DFT results

Within SevenNet-l3i5 (machine-learned potential), Cr3MoC2 (chromium molybdenum carbide) (space group Fmm2, orthorhombic) is found to have a volume of the unit cell of 233.8 Å³ and a number of atoms in the cell of 24.